DFT (PBEsol) predicts that the In-Sn-Bi compound InSnBi (space group I4_1md, No. 109) (wavelength: 555, thickness: 200) has a b* component in CIE L*a*b* color space of -3, a metric chroma (C*) of 3, a total solar absorptance of a smooth, flat surface of 53 %, a light transmittance τv of a layer of thickness 200 nm under daylight illumination of 0.00 %, an energy width of the hyperbolic regime of 0.00 eV and a difference in reflectivity between polarization directions at a wavelength of 555 nm of 12 points.